DFT results

crystal; space group; system; functional; remark; result
trigonal La1 P2 Zn2; P-3m1, trigonal; -; r2SCAN; -; "Zn quadrupolar coupling constant C_Q (absolute value) 0.774 MHz; highest ν_NQR(Zn) 0.232 MHz; EFG V_zz (P) -2.04 ×10²¹ V/m²; EFG asymmetry (P) 0.00"
monoclinic Bi2 Sc1 Se6 Tl3; C2/m, monoclinic; -; r2SCAN+rVV10; -; "E_above_hull 4 meV per atom; atomisation energy per atom 3.53 eV atom⁻¹; ρ_calc 7.59 g/cm^3; formation energy with SOC -0.735 eV atom⁻¹"
rhombohedral Al1 Fe1 La2 O6; R-3, rhombohedral; -; r2SCAN+U; without LO-TO splitting; highest Γ-point phonon frequency 733 cm^-1
tetragonal F1 In1; P4/nmm, tetragonal; -; HSE06+SOC; -; "undoped conductivity σ along lattice vector a divided by scattering time τ at 300 K 110 ×10¹⁸ per Ω m s; undoped conductivity σ along lattice vector a divided by scattering time τ at 600 K 110 ×10¹⁸ per Ω m s; undoped conductivity σ along lattice vector a divided by scattering time τ at 900 K 120 ×10¹⁸ per Ω m s; ratio of c-axis electrical conductivity to relaxation time at 300 K without doping 66 ×10¹⁸ per Ω m s; ratio of c-axis electrical conductivity to relaxation time at 600 K without doping 67 ×10¹⁸ per Ω m s; ratio of c-axis electrical conductivity to relaxation time at 900 K without doping 67 ×10¹⁸ per Ω m s"
cubic Cu3 La1 O12 Rh4; Im-3, cubic; -; r2SCAN+U; -; "first-neighbor distance r(Cu–O) 1.95 Å; first-neighbor distance r(Rh–O) 2.00 Å; first-neighbor distance r(La–O) 2.64 Å"
rhombohedral Ni3 Pd1 Sc4; R-3m, rhombohedral; (0001)-plane biaxial strain: -3%, cell clamped out of plane; SOGGA; -; calculated bandgap 0.00 eV
wurtzite BeO; -; fluorine at the oxygen position complexed with fluorine at the oxygen position; r2SCAN; "F_O–F_O(-3) may not be converged; F_O–F_O(-4) may not be converged; the host may rearrange around F_O–F_O(-4)"; (4-/3-) defect level above the top of the valence band 8.02 eV
orthorhombic Cd2 Hg1 S3; Cmc21, orthorhombic; -; r2SCAN; -; "lowest zone-center optical phonon frequency (negative if imaginary) 29.87 cm^-1; Tr(κ_L)/3 at 300 K 1.767 W/m-K; average lattice thermal conductivity of the isotopically pure crystal at 300 K 1.783 W/m-K"
trigonal Fe1 O6 Pt1 Sr1; P312, trigonal; -; r2SCAN; -; "bandgap pressure coefficient α_P -2.5 meV/GPa; calculated band gap volume deformation potential 0.25 eV; calculated direct band gap deformation potential ∂E_g,dir/∂ln V 0.02 eV; slope of ln(magnetic moment) vs. ln(volume) 0.27; bulk modulus B 102 GPa"
tetragonal Ag3 Ga2 In1 Se6; I-4, tetragonal; -; r2SCAN and r2SCAN+rVV10; -; static relative permittivity 10.7
tetragonal Ru3 Sc4 Si1; P4/mmm, tetragonal; -; r2SCAN; -; "PDOS(E_F) of scandium 3d orbitals per eV per atom of Sc 0.42; PDOS(E_F) of ruthenium 4d orbitals per eV per atom of Ru 0.34; PDOS(E_F) of silicon 3p orbitals per eV per atom of Si 0.33"
tetragonal Ag1 Pd5 Se1; P4/mmm, tetragonal; -; HSE06; -; calculated bandgap 0.00 eV
Pnma LaYO3(100) on Pna21 BiInO3(010); -; -; r2SCAN+rVV10; -; "work of interfacial separation 2.19 J/m²; minimum interfacial distance 2.12 Å; interface dipole Δ -0.60 eV"
tetragonal Ba2 F1 O3 Sc1; I4mm, tetragonal; (100) facet, Ba2 F1 O3 Sc1-terminated, with Ba2 F1 O3 Sc1 beneath; r2SCAN; -; calculated surface bandgap E_g 3.32 eV
Rb2VBr6; Immm; -; r2SCAN+U+rVV10; -; calculated bandgap 0.62 eV
monoclinic Al1 La2 Sc1; P21/m, monoclinic; -; r2SCAN; -; "elastic constant C44 31.4 GPa; elastic constant C55 17.1 GPa; elastic constant C66 25.5 GPa; elastic constant C15 -3.1 GPa; elastic constant C25 -2.3 GPa; elastic constant C35 -4.1 GPa"
Co3Sc on amorphous HfO2; -; -; r2SCAN; a learned potential made the glass; "vacuum work function of the separated metal slab 3.30 eV; rigid work of separation 3.77 J/m²"
monoclinic Gd1 Nb1 O6 Sr2; P21/c, monoclinic; -; r2SCAN; -; "average on-site IFC (Sr) 107 N/m; average on-site IFC (Gd) 241 N/m; average on-site IFC (Nb) 421 N/m; average on-site IFC (O) 161 N/m"
Ba3Ga(BO3)3; R-3; -; r2SCAN; -; electron band mass 0.78 m_e
monoclinic Cl6 Na1 Sb1 Tl2; P21/c, monoclinic; -; r2SCAN+rVV10; -; atomic volume 28.1 Å3/atom
monoclinic AlNbO4(20-1)/trigonal Si3N4(10-10) stack; -; -; r2SCAN+rVV10 with HSE06 band edges; -; "valence band offset E_v(AlNbO4) − E_v(Si3N4) -1.31 eV; conduction band offset E_c(AlNbO4) − E_c(Si3N4) -2.34 eV"
monoclinic Li3 Se6 Sm2 Tm1; C2/m, monoclinic; -; HSE06; 4f levels left out; calculated bandgap 2.28 eV
trigonal Li2 P2 Th1; P-3m1, trigonal; absolute temperature 300 K; r2SCAN; -; "lattice thermal conductivity κ_L of an individual 100 nm crystallite along the a axis 5.2 W/m-K; lattice thermal conductivity along the b axis within a single 100 nm grain 5.2 W/m-K; c-axis lattice thermal conductivity of a single 100 nm grain 2.0 W/m-K"
orthorhombic Eu2 Ge6 Pd1 Pt1; Amm2, orthorhombic; -; r2SCAN; -; lowest zone-center optical phonon frequency (negative if imaginary) 69.20 cm^-1
orthorhombic Ba1 Cu1 O5 Y2; Pnma, orthorhombic; -; r2SCAN+U; -; "average partial charge on barium by Bader partitioning 1.54 e; average partial charge on yttrium by Bader partitioning 2.19 e; average partial charge on copper by Bader partitioning 1.07 e; average partial charge on oxygen by Bader partitioning -1.40 e"
Ti3IBr7; P1; -; r2SCAN+U+rVV10 shifted to the HSE06 gap; -; "RI (long-wavelength limit) 2.24; clamped-ion dielectric permittivity ε(∞) 5.03; index of refraction at 589 nm 2.09; double refraction at long wavelengths 0.350; optical anisotropy Δn (589 nm) 0.271; direct-transition absorption onset at α = 1 × 10⁴ cm⁻¹ 1.49 eV"
trigonal As2 C2 Hf1 Ti3; P3m1, trigonal; -; r2SCAN; -; "number of 5d electrons per hafnium atom in filled states 3.0; number of 3d electrons per titanium atom in filled states 2.8; occupied Ti 3d band centre relative to E_F -2.53 eV; number of 2p electrons per carbon atom in filled states 3.4; occupied C 2p band centre relative to E_F -3.32 eV; number of 4s electrons per arsenic atom in filled states 1.6"
hexagonal Al5 Ba4 Ge1 Sr1; P-6m2, hexagonal; -; r2SCAN; -; DOS at the Fermi level 0.25 per eV per atom
amorphous Si40N40O20; -; antimony at the silicon position; HSE06; "this method missed its lab check in oxides; a learned potential made the glass"; "1σ site-to-site variation in the vertical trap level above E_V, charge state change +1 to 0 0.59 eV; 1σ site-to-site variation in the vertical trap level above E_V, charge state change 0 to +1 0.20 eV; 1σ site-to-site variation in the vertical trap level above E_V, charge state change 0 to -1 0.49 eV; 1σ site-to-site variation in the vertical trap level above E_V, charge state change -1 to 0 0.46 eV"
TaFeRuAl; F-43m; (331) surface, no spin; r2SCAN; may be polar; γ_surf 3.39 J/m²
orthorhombic Hg1 I2 Zn1; Cmme, orthorhombic; -; r2SCAN+rVV10; -; "effective mass of electrons along the crystallographic a axis 0.24 m_e; conduction-band effective mass along b 0.49 m_e; electron effective mass along c 0.59 m_e"
monoclinic Br6 K1 Sr1 Ti1; Cc, monoclinic; -; r2SCAN+U+rVV10; -; μ_0M_s 0.042 T